Calculated properties

Q: What does DFT-r2SCAN give for Zr4Mg (I4/m)?
A: The shortest Zr–Zr bond length is 3.09 Å and the minimum magnesium–zirconium bond distance d_min is 3.12 Å.

Q: What does DFT-r2SCAN give for Y2ZnGa3 (P3m1)?
A: The minimum zinc–gallium bond distance d_min is 2.50 Å, the shortest Ga–Ga bond length is 2.52 Å and the minimum yttrium–gallium bond distance d_min is 3.05 Å.

Task: estimate the r2SCAN+U result for Ba3PuZr2O9 (P-3m1).
Answer: minimum zirconium–oxygen bond distance d_min 2.09 Å, minimum plutonium–oxygen bond distance d_min 2.21 Å and minimum barium–oxygen bond distance d_min 2.98 Å

Q: What does DFT-r2SCAN give for Ca3Ge2N2 (P21/m)?
A: The minimum germanium–nitrogen bond distance d_min is 1.88 Å, the minimum calcium–nitrogen bond distance d_min is 2.33 Å and the shortest Ge–Ge bond length is 2.39 Å.